formula	space group	theory	result
Nb2MnRh3	Cmmm	r²SCAN	PDOS(E$_F$) of niobium 4d orbitals per eV per atom of Nb 0.67; PDOS(E$_F$) of manganese 3d orbitals per eV per atom of Mn 0.44; PDOS(E$_F$) of rhodium 4d orbitals per eV per atom of Rh 0.33
cubic ZrIr$_7$	Fm-3m	r²SCAN	PDOS(E$_F$) of zirconium 4d orbitals per eV per atom of Zr 0.21; PDOS(E$_F$) of iridium 5d orbitals per eV per atom of Ir 0.61